When Ti3V2Zn (P4/mmm) is calculated with r2SCAN (remark: metallic, and in good metals electrons carry most of the heat), the B/G is 2.02, the longitudinal speed of sound is 6.10 km/s, the shear-wave speed cs is 3.33 km/s, the Debye sound velocity vD is 3.72 km/s, the θD is 440 K and the κ_min is 1.1 W/mK.
When Y2ZrPt2 (P4/mbm) is calculated with r2SCAN (remark: metallic, and in good metals electrons carry most of the heat), the B/G is 3.49, the longitudinal speed of sound is 3.99 km/s, the shear-wave speed cs is 1.82 km/s, the Debye sound velocity vD is 2.05 km/s, the θD is 216 K and the κ_min is 0.53 W/mK.
We ran r2SCAN on Sr2In2Ge3 (C2/m) (remark: metallic, and in good metals electrons carry most of the heat) and found that its B/G is 1.66, its longitudinal speed of sound is 3.88 km/s, its shear-wave speed cs is 2.24 km/s, its Debye sound velocity vD is 2.49 km/s, its θD is 245 K and its κ_min is 0.51 W/mK.
When Ba3Mn2TaO9 (C2/m) is calculated with r2SCAN+U, the B/G is 1.54, the longitudinal speed of sound is 6.30 km/s, the shear-wave speed cs is 3.71 km/s, the Debye sound velocity vD is 4.11 km/s, the θD is 523 K and the κ_min is 1.4 W/mK.
We ran r2SCAN on Ni7GeAs2 (I4/mmm) (remark: metallic, and in good metals electrons carry most of the heat) and found that its B/G is 2.64, its longitudinal speed of sound is 5.69 km/s, its shear-wave speed cs is 2.86 km/s, its Debye sound velocity vD is 3.20 km/s, its θD is 413 K and its κ_min is 1.2 W/mK.
When YFe (R-3m) is calculated with r2SCAN+rVV10 (remark: metallic, and in good metals electrons carry most of the heat), the B/G is 1.61, the longitudinal speed of sound is 3.53 km/s, the shear-wave speed cs is 2.06 km/s, the Debye sound velocity vD is 2.28 km/s, the θD is 239 K and the κ_min is 0.53 W/mK.
We ran r2SCAN on Sr5VN5 (Pbcm) and found that its B/G is 1.94, its longitudinal speed of sound is 5.47 km/s, its shear-wave speed cs is 3.02 km/s, its Debye sound velocity vD is 3.37 km/s, its θD is 382 K and its κ_min is 0.93 W/mK.
We ran r2SCAN on Ca3Al2TiO8 (P2_1) and found that its B/G is 1.82, its longitudinal speed of sound is 8.77 km/s, its shear-wave speed cs is 4.94 km/s, its Debye sound velocity vD is 5.50 km/s, its θD is 730 K and its κ_min is 2.1 W/mK.